Computed values

[SevenNet-0 (machine-learned potential)] SrMnCoAs₂ (F222): cell volume (20 atoms) = 379.8 Å³, volume per atom = 18.99 Å³
[r2SCAN] VW₃N₄ (Imm2): cell volume = 156.8 Å³, number of formula units Z = 2